First-principles data

| Compound | Space group | System | Functional | Remark | Result |
|---|---|---|---|---|---|
| chalcopyrite GaAlP2 | - | aluminum-site vacancy | r2SCAN with HSE06 band edges | further charges may be stable | transition level above valence band (-2/-3) 1.68 eV; transition level below conduction band (-2/-3) 0.61 eV |
| diamond cubic silicon | Fd-3m | complex formed by substitutional gallium and a chromium interstitial defect | r2SCAN | - | transition level above valence band (+1/0) 0.11 eV |
| ZnInGaO4 (indium gallium zinc oxide) | Cmcm | fluorine-on-oxygen substitution, 8f (0, 0.24, 0.51) | r2SCAN with HSE06 band edges | - | transition level above valence band (+1/0) 2.72 eV; transition level below conduction band (+1/0) 0.02 eV |
| BaGeTeO6 | P312 | barium-site vacancy | r2SCAN with HSE06 band edges | - | transition level above valence band (+4/+3) 0.67 eV; transition level below conduction band (+4/+3) 4.36 eV; transition level above valence band (-1/-2) 1.94 eV; transition level below conduction band (-1/-2) 3.08 eV |
| 4H-silicon carbide | - | zinc-on-carbon substitution, Wyck. 2b, frac. coords. 1/3 2/3 0.44 | HSE06 | further charges may be stable | transition level above valence band (+1/0) 1.65 eV; transition level below conduction band (+1/0) 1.49 eV; transition level above valence band (0/-1) 2.29 eV; transition level below conduction band (0/-1) 0.85 eV; transition level above valence band (-1/-2) 2.78 eV; transition level below conduction band (-1/-2) 0.36 eV |
| glassy Al2HfO5 | - | carbon interstitial defect, ⟨…⟩ over sites | HSE06 | this method failed its lab check; a learned potential made the glass | transition level above valence band (-1/-4) 4.02 eV; transition level below conduction band (-1/-4) 1.71 eV; transition level above valence band (+2/-2) 3.67 eV; transition level below conduction band (+2/-2) 2.06 eV |
| monteponite (cadmium oxide) | - | lithium interstitial defect | HSE06 | - | transition level above valence band (+1/0) 0.90 eV; transition level below conduction band (+1/0) 0.00 eV |
| MnAlSi | I4mm | P on Si's site | r2SCAN with HSE06 band edges | further charges may be stable | transition level above valence band (+1/0) 2.03 eV; transition level below conduction band (+1/0) 0.01 eV |